{"compound": "LaRuB4", "space_group": "Pbam", "method": "r2SCAN meta-GGA", "maximum ρλ over the transport axes [×10⁻¹⁶ Ω m²]": 51.6}